{"compound": "Cs₂Ag₂Ni(SCN)₆·2H₂O", "space_group": "P2₁/c, no. 14", "method": "r2SCAN+rVV10", "per-atom electron population of the occupied H(1s) states": 0.4, "H 1s-band center vs. VBM (occupied states) [eV]": -8.24, "per-atom electron population of the occupied S(3p) states": 4.3, "S 3p-band center vs. VBM (occupied states) [eV]": -2.88}
{"compound": "TlRhBr₆", "space_group": "C2/m, no. 12", "method": "r2SCAN+rVV10", "per-atom electron population of the occupied Tl(6s) states": 1.3, "Tl 6s-band center vs. VBM (occupied states) [eV]": -5.79, "per-atom electron population of the occupied Tl(6p) states": 1.3, "per-atom electron population of the occupied Rh(4d) states": 7.8, "Rh 4d-band center vs. VBM (occupied states) [eV]": -2.14, "per-atom electron population of the occupied Br(4p) states": 5.2}
{"compound": "YPt3Al5", "space_group": "Pnma", "method": "r2SCAN", "per-atom electron population of the occupied Y(4d) states": 2.0, "occupied Y 4d band centre relative to EF [eV]": -2.66, "per-atom electron population of the occupied Pt(5d) states": 9.0, "occupied Pt 5d band centre relative to EF [eV]": -4.35, "per-atom electron population of the occupied Al(3p) states": 2.2, "occupied Al 3p band centre relative to EF [eV]": -4.09}
{"compound": "PtAu14In", "space_group": "Amm2", "method": "r2SCAN", "per-atom electron population of the occupied Pt(5d) states": 9.2, "occupied Pt 5d band centre relative to EF [eV]": -2.77, "per-atom electron population of the occupied Au(5d) states": 9.8, "occupied Au 5d band centre relative to EF [eV]": -4.42, "per-atom electron population of the occupied In(5s) states": 1.3, "occupied In 5s band centre relative to EF [eV]": -6.35}
{"compound": "LiCeIn₂Cl₆", "space_group": "C2/m, no. 12", "method": "r2SCAN+U", "per-atom electron population of the occupied Ce(5d) states": 1.6, "per-atom electron population of the occupied Ce(4f) states": 1.2, "Ce 4f-band center vs. VBM (occupied states) [eV]": -0.23, "per-atom electron population of the occupied In(5s) states": 1.9, "In 5s-band center vs. VBM (occupied states) [eV]": -2.63, "per-atom electron population of the occupied In(5p) states": 0.6}
{"compound": "LaNiRhGe₂", "space_group": "P4/nmm, no. 129", "method": "r2SCAN", "per-atom electron population of the occupied La(5d) states": 2.2, "occupied La 5d band centre relative to EF [eV]": -2.91, "per-atom electron population of the occupied La(4f) states": 0.2, "occupied La 4f band centre relative to EF [eV]": -1.98, "per-atom electron population of the occupied Ni(3d) states": 8.9, "occupied Ni 3d band centre relative to EF [eV]": -2.09}
{"compound": "ZrAlSi", "space_group": "Cmcm, no. 63", "method": "r2SCAN", "per-atom electron population of the occupied Zr(4d) states": 3.3, "occupied Zr 4d band centre relative to EF [eV]": -2.57, "per-atom electron population of the occupied Al(3p) states": 2.1, "occupied Al 3p band centre relative to EF [eV]": -4.85, "per-atom electron population of the occupied Si(3p) states": 3.0, "occupied Si 3p band centre relative to EF [eV]": -3.85}
{"compound": "TbZrSb", "space_group": "I4/mmm, no. 139", "method": "r2SCAN+rVV10", "per-atom electron population of the occupied Sb(5p) states": 3.7, "occupied Sb 5p band centre relative to EF [eV]": -3.22}